DFT results

DFT-r2SCAN predicts that orthorhombic AsCuPtS$_{2}$ [#36] has a unit cell volume of 350.0 Å³, a number of formula units Z of 4 and a volume per atom of 17.50 Å³.
DFT-PBEsol predicts that orthorhombic Mg$_{8}$Pd$_{2}$Sn$_{3}$ [#65] has a unit cell volume (26 atoms) of 570.5 Å³.